formula & space group & method & VB1–VB2 splitting [eV] \\
\hline
MoScLaO₆ & #149 & r²SCAN & 0.14 \\
C16H32In2N4 & P-1 & r²SCAN+rVV10 & 0.13 \\
NpAlBaO₆ & #149 & r²SCAN & 0.02 \\
C4H6O6 & P-1 & r²SCAN+rVV10 & 0.02 \\
ErTb₃K₄Se₈ & #166 & r²SCAN+rVV10 & 0.00 \\
Tc₂RbCsO₈ & #166 & r²SCAN & 0.00 \\
Nb₂InF₁₁ & #72 & r²SCAN & 0.01 \\
Ba4GeP4 & P-43n & r²SCAN+rVV10 & 0.00 \\
SrBa₅Te₆ & #12 & r²SCAN+rVV10 & 0.00 \\
V₂PbNa₂O₇ & #155 & r²SCAN & 0.57 \\
C₁₃H₁₄Cl₂N₂Zn & #11 & r²SCAN+rVV10 & 0.00 \\
PbCaNa₂O₄ & #10 & r²SCAN & 0.00 \\
C7H17NO2Si & P21 & r²SCAN+rVV10 & 0.00 \\
AuRbH₄ & #15 & r²SCAN & 0.14 \\
Nb₂Ca₄O₉ & #1 & r²SCAN & 0.05 \\
MgBa₂B₆O₁₂ & #148 & r²SCAN & 0.07 \\